compound; symmetry; functional; remark; result
Tl2PtSiS4; I4/mcm, #140; r2SCAN+rVV10; -; unit cell volume (Z = 4) 740.8 Å³
TbPtGa; Pnma, #62; r2SCAN meta-GGA; -; "unit cell volume 233.8 Å³; number of formula units Z 4"
Ba2Ag4Sn2SeS5Te2; P1, #1; PET-OMat-S+D3(BJ) (machine-learned potential); -; "unit cell volume 431.1 Å³; number of formula units Z 1"
Ni4AlSi3; R3, #146; r2SCAN meta-GGA; -; unit cell volume (hexagonal axes, 24 atoms) 270.0 Å³
Hf2TiGeO8; Cmmm, #65; SG4; -; "unit cell volume (Z = 2) 267.0 Å³; volume per atom 11.12 Å³"
Sn3TeSeI2; Cm, #8; DFT (PBEsol); -; "unit cell volume 483.9 Å³; number of formula units Z 2"
FeCo9Pt2; P3m1; PET-OMat-S (machine-learned potential); -; "unit cell volume 142.8 Å³; number of atoms in the cell 12; volume per atom 11.90 Å³"
Rb2NaInICl3; Pm, #6; DFT (PBEsol); -; "unit cell volume 273.8 Å³; number of formula units Z 1; volume per atom 34.22 Å³"
BaHOI; P63mc, #186; r2SCAN meta-GGA; -; unit cell volume (Z = 2) 212.6 Å³
NbWC; P4/nmm, #129; DFT (PBEsol); -; "unit cell volume 77.27 Å³; number of atoms in the cell 6"
Cd3Ga3Sb3Se2S; Cm, #8; DFT (PBEsol); doubtful: it relaxed to a cell whose proportions differ from the given one's by over 8%; "unit cell volume 665.4 Å³; number of atoms in the cell 24; volume per atom 27.73 Å³"
CuY; Pm-3m; PET-OMat-S (machine-learned potential); -; "unit cell volume (Z = 1) 41.82 Å³; volume per atom 20.91 Å³"
HfAl; Pmma, #51; MACE-MPA-0 (machine-learned potential); -; "unit cell volume (Z = 2) 74.17 Å³; volume per atom 18.54 Å³"
GaN; -; PW91; -; unit cell volume (Z = 2) 47.01 Å³
Hf3ON3; I-43m; r2SCAN meta-GGA; -; unit cell volume (Z = 8) 736.4 Å³
Cs2Pt3As4; Fmmm; r2SCAN meta-GGA; -; "unit cell volume 1148 Å³; number of atoms in the cell 36"
Li2CeSbS4; Imma, #74; r2SCAN meta-GGA; -; "unit cell volume 696.0 Å³; number of formula units Z 4"
rock-salt ZrN; Fm-3m, #225; r2SCAN meta-GGA; -; "unit cell volume 96.56 Å³; number of atoms in the cell 8"
Mg2Bi2S4BrCl; Cm, #8; r2SCAN meta-GGA; -; "unit cell volume 471.4 Å³; number of formula units Z 2"
CaLuRh2; P4/mmm, #123; r2SCAN meta-GGA; -; "unit cell volume 76.46 Å³; number of formula units Z 1; volume per atom 19.12 Å³"
HfZr2S5Te; P1, #1; CHGNet 0.3.0+D3(BJ) (machine-learned potential); -; "unit cell volume (Z = 1) 211.4 Å³; volume per atom 23.49 Å³"
Sr4IrPt3Si4; I-42m, #121; PET-MAD-S 1.6 (machine-learned potential); -; unit cell volume (Z = 2) 627.7 Å³
B2 TiAl; Pm-3m, #221; AM05; -; unit cell volume (Z = 1) 31.45 Å³
NaZn2Ge2; I4/mmm; DFT (PBEsol); -; "unit cell volume 186.8 Å³; number of formula units Z 2"
AgV3O8; P21/m; r2SCAN meta-GGA; -; "unit cell volume 298.8 Å³; number of formula units Z 2; volume per atom 12.45 Å³"
InGaAlTe4; I-4, #82; r2SCAN meta-GGA; doubtful: it relaxed to a cell whose proportions differ from the given one's by over 8%; unit cell volume (14 atoms) 484.0 Å³
Mo3Ni3C; Fd-3m, #227; DFT (PBE); -; "unit cell volume 1346 Å³; number of atoms in the cell 112; volume per atom 12.02 Å³"
KSiH3; P21/m, #11; DFT-LDA; -; "unit cell volume 139.4 Å³; number of atoms in the cell 10; volume per atom 13.94 Å³"
Sc2Mg3Ag3; P4/mmm, #123; r2SCAN meta-GGA; -; "unit cell volume 159.0 Å³; number of atoms in the cell 8"
YbNi2Si2; I4/mmm; MACE-MPA-0 (machine-learned potential); -; unit cell volume (Z = 2) 152.0 Å³
SiGe; P-6m2; DFT (PBE); -; unit cell volume (8 atoms) 176.6 Å³
NaOCN; R3m, #160; r2SCAN meta-GGA; -; "unit cell volume (hexagonal axes) 171.6 Å³; number of atoms in the cell 12"